DFT results

formula	symmetry	case	functional	result
hafnium lead carbide MAX phase	-	-	Eliashberg theory (on r2SCAN's linear response, with PBEsol's spin-orbit correction)	Sommerfeld coefficient γ in r2SCAN, with any correction for spin-orbit coupling 4.93 mJ/(mol K²); superconducting temperature by anisotropic Eliashberg theory in r2SCAN, with any correction for spin-orbit coupling 0.5 K; electron-phonon coupling λ 0.41; superconducting temperature by isotropic Eliashberg theory 0.4 K; London penetration depth without defects in r2SCAN, with any correction for spin-orbit coupling 47 nm; coherence length without defects in r2SCAN, with any correction for spin-orbit coupling 1848 nm
TiNb4Al	P4/mmm	spin-orbit: if heavy	r2SCAN with the coupling to phonons	Sommerfeld coefficient γ in r2SCAN, with any correction for spin-orbit coupling 26.28 mJ/(mol K²)
HfTaC2	R-3m	-	Eliashberg theory (on r2SCAN's linear response, with PBEsol's spin-orbit correction)	Sommerfeld coefficient γ in r2SCAN, with any correction for spin-orbit coupling 4.01 mJ/(mol K²); superconducting temperature by anisotropic Eliashberg theory in r2SCAN, with any correction for spin-orbit coupling 4.2 K; electron-phonon coupling λ 0.59; superconducting temperature by isotropic Eliashberg theory 4.0 K; spread of the superconducting gap over the Fermi surface in r2SCAN, with any correction for spin-orbit coupling 29 %; London penetration depth without defects in r2SCAN, with any correction for spin-orbit coupling 39 nm
Hf₃N₈Sc₅	R3̄m	-	Eliashberg theory (on r2SCAN's linear response, with PBEsol's spin-orbit correction)	Sommerfeld coefficient γ in r2SCAN, with any correction for spin-orbit coupling 9.45 mJ/(mol K²); superconducting temperature by anisotropic Eliashberg theory in r2SCAN, with any correction for spin-orbit coupling 0.2 K; electron-phonon coupling λ 0.35; superconducting temperature by isotropic Eliashberg theory 0.2 K; London penetration depth without defects in r2SCAN, with any correction for spin-orbit coupling 38 nm; coherence length without defects in r2SCAN, with any correction for spin-orbit coupling 4797 nm
CoLi₂Si₃	P6₃/mmc	spin-orbit: if heavy	r2SCAN with the coupling to phonons	Sommerfeld coefficient γ in r2SCAN, with any correction for spin-orbit coupling 5.34 mJ/(mol K²)
B₄Mo₅V	P4/m	-	r2SCAN with the coupling to phonons	Sommerfeld coefficient γ in r2SCAN, with any correction for spin-orbit coupling 16.18 mJ/(mol K²)
NaC6	P6/mmm	spin-orbit: if heavy	r2SCAN with the coupling to phonons	Sommerfeld coefficient γ in r2SCAN, with any correction for spin-orbit coupling 6.83 mJ/(mol K²)
La2ZnSb4	P-4m2	-	Eliashberg theory (on r2SCAN's linear response, with PBEsol's spin-orbit correction)	Sommerfeld coefficient γ in r2SCAN, with any correction for spin-orbit coupling 9.12 mJ/(mol K²); superconducting temperature by anisotropic Eliashberg theory in r2SCAN, with any correction for spin-orbit coupling 1.5 K; electron-phonon coupling λ in r2SCAN, with any correction for spin-orbit coupling 0.40; superconducting temperature by isotropic Eliashberg theory in r2SCAN, with any correction for spin-orbit coupling 0.2 K; London penetration depth without defects in r2SCAN, with any correction for spin-orbit coupling 55 nm; coherence length without defects in r2SCAN, with any correction for spin-orbit coupling 3550 nm
tetragonal pentamolybdenum trisilicide	I4/mcm	spin-orbit: if heavy	r2SCAN with the coupling to phonons	Sommerfeld coefficient γ in r2SCAN, with any correction for spin-orbit coupling 13.48 mJ/(mol K²)
Os₃RuY₂	P6₃/mmc	-	Eliashberg theory (on r2SCAN's linear response, with PBEsol's spin-orbit correction)	Sommerfeld coefficient γ in r2SCAN, with any correction for spin-orbit coupling 30.16 mJ/(mol K²); superconducting temperature by anisotropic Eliashberg theory in r2SCAN, with any correction for spin-orbit coupling 10.6 K; electron-phonon coupling λ in r2SCAN, with any correction for spin-orbit coupling 1.06; superconducting temperature by isotropic Eliashberg theory in r2SCAN, with any correction for spin-orbit coupling 9.8 K; spread of the superconducting gap over the Fermi surface in r2SCAN, with any correction for spin-orbit coupling 38 %; London penetration depth without defects in r2SCAN, with any correction for spin-orbit coupling 82 nm
Sr8AgN4	R-3m	-	r2SCAN with the coupling to phonons	Sommerfeld coefficient γ in r2SCAN, with any correction for spin-orbit coupling 6.91 mJ/(mol K²)
CNb₃Zr₃	Fd3̄m	spin-orbit: if heavy	r2SCAN with the coupling to phonons	Sommerfeld coefficient γ in r2SCAN, with any correction for spin-orbit coupling 53.02 mJ/(mol K²)
antiperovskite InLa₃O	Pm3̄m	spin-orbit: if heavy	r2SCAN with the coupling to phonons	Sommerfeld coefficient γ in r2SCAN, with any correction for spin-orbit coupling 7.89 mJ/(mol K²)
AuMgY	P6̄2m	-	Eliashberg theory (on r2SCAN's linear response, with PBEsol's spin-orbit correction)	Sommerfeld coefficient γ in r2SCAN, with any correction for spin-orbit coupling 7.04 mJ/(mol K²); superconducting temperature by anisotropic Eliashberg theory in r2SCAN, with any correction for spin-orbit coupling 0.3 K; electron-phonon coupling λ 0.41; superconducting temperature by isotropic Eliashberg theory in r2SCAN, with any correction for spin-orbit coupling 0.2 K; London penetration depth without defects in r2SCAN, with any correction for spin-orbit coupling 63 nm; coherence length without defects in r2SCAN, with any correction for spin-orbit coupling 1613 nm
As₂CaZr	R3̄m	-	r2SCAN with the coupling to phonons	Sommerfeld coefficient γ in r2SCAN, with any correction for spin-orbit coupling 1.31 mJ/(mol K²)
Ti2AlB2	P-6m2	spin-orbit: if heavy	r2SCAN with the coupling to phonons	Sommerfeld coefficient γ in r2SCAN, with any correction for spin-orbit coupling 4.06 mJ/(mol K²)